First-principles data

Task: estimate the DFT (PBEsol) result for CeCu2Pb2 (space group I4/mmm, no. 139).
Answer: spin polarization around the Fermi energy 87.39 % and maximum spin magnetic moment on a single atom 0.796 μB

Task: estimate the rMS-RPBEl result for Ti4NbCo5 (space group P4/mmm, no. 123) (under 12 GPa pressure).
Answer: spin polarization around the Fermi energy 29.21 %